First-principles data

CrZr15O7N17 (P1) by DFT-r2SCAN (remark: the magnetic order is undecided) → total magnetic moment 1.00 μB per formula unit
LaTiO (P4/nmm) by BLYP → magnetic moment per formula unit 0.35 μB
Tb3Ni13B2 (P6/mmm) by DFT-PBE (remark: 4f moments left out) → net moment per formula unit 1.45 μB
NaMo2O4 (Fd-3m) by DFT-PBE (remark: not the ground state) → total magnetic moment 2.87 μB per formula unit
VSnPtSe6 (Cm) by DFT-PBEsol (remark: another spin order may be lower) → net moment per formula unit 1.29 μB
LaZnSbO (P4/nmm) by r2SCAN+rVV10 → total magnetic moment per formula unit 0.00 μB
V4Cd2C3 (P-3m1) by DFT-r2SCAN → magnetic moment 0.00 μB/formula unit
PbSn(BO3)2 (R-3) by DFT-r2SCAN → total magnetic moment per formula unit 0.00 μB
lithium perrhenate (Cmc2_1) by r2SCAN+U → magnetic moment 0.00 μB per formula unit
Re2SeTe3 (P3m1) by rev-vdW-DF2 (remark: another spin order may be lower) → magnetic moment per formula unit 0.73 μB
C17H23 (P-3) by r2SCAN+rVV10 → total magnetic moment 0.00 μB/formula unit
NaSi2P3 (Cc) by r2SCAN+rVV10 → magnetic moment per formula unit 0.00 μB
Mg4MnSe2Te3 (Imm2) by PBEsol+SOC (remark: not the ground state) → total spin moment 5.00 μB per formula unit
VReS4 (P-3m1) by optB88-vdW (remark: another spin order may be lower) → total spin moment 0.61 μB/formula unit
CaFe4B4 (P42/n) by DFT-PBE (remark: other calculations of this phase find no net moment) → total magnetic moment per formula unit 2.19 μB
Zn4NiMnGa2 (P4/mmm) by DFT (LDA) (remark: not the ground state) → total magnetic moment 3.34 μB per formula unit